Calculated properties

Zn2Mg3Ca4 [No. 12]; r2SCAN meta-GGA; real dielectric function ε1(633 nm) -13; optical dielectric constant (imaginary part, 633 nm) 9.5
Cu2ZrTeSe2 [C2/m]; r2SCAN meta-GGA; E above hull 40 meV atom⁻¹; cohesive energy 4.25 eV/atom; theoretical density 6.27 g/cm3; E_form (SOC) -0.782 eV/atom
Ni2LaGe2 [No. 139]; DFT (PBEsol); formation energy from the elements -0.7 eV/atom
CdPt4Ba [No. 216], +1% (001) biaxial strain; HSE06 hybrid DFT (remark: without LO-TO splitting); highest phonon wavenumber at q = 0 (without LO–TO splitting) 193 cm-1
AgMnS2O8 [No. 12]; r2SCAN+U; maximum spin moment within an atomic sphere 3.41 μ_B
ZnNi6W [No. 123]; r2SCAN meta-GGA; real dielectric function ε1(633 nm) -8.7; optical dielectric constant (imaginary part, 633 nm) 38
Ca2Si5N8 [P21]; r2SCAN meta-GGA; ⟨V_Bader⟩(Ca) 13.4 Å^3; ⟨V_Bader⟩(Si) 3.2 Å^3; ⟨V_Bader⟩(N) 16.7 Å^3
La2YFe9 [R-3m]; r2SCAN+SOC; La orbital magnetic moment (spin quantization axis along c) -0.016 μ_B
HgGa2Se2 [C2/m]; r2SCAN meta-GGA; computed smallest direct gap 1.558 eV
Fe5Pt [Cmmm]; r2SCAN meta-GGA; λ_dip (reflectance) 390 nm; dip reflectance 49 %
Ga3InGe4O14 [No. 166]; HSE06 hybrid DFT; formation energy from the elements -1.6 eV/atom
ZnTe(110) [F-43m]/ZnSnSb2(110) [I-42d] junction; r2SCAN+rVV10; work of separation 1.01 J/m²; d_min across the interface 2.59 Å; interfacial dipole step Δ_dip 0.03 eV